DFT results

* Ti$_2$Nb$_2$C$_3$Br$_2$ in P$\bar{3}$m1, No. 164: vdW-DF3-opt2 magnetic moment per formula unit 0.00 μB
* ScHf(CN$_2$)$_2$N in C2, No. 5: r²SCAN+rVV10 magnetic moment per formula unit 0.00 μB
* Na$_2$CuMnCl$_6$ in P1, No. 1: r²SCAN+U magnetic moment per formula unit 4.0 μB
* Bi$_2$Te$_3$ (bismuth telluride) in Pnma, No. 62: r²SCAN+rVV10 magnetic moment per formula unit 0.00 μB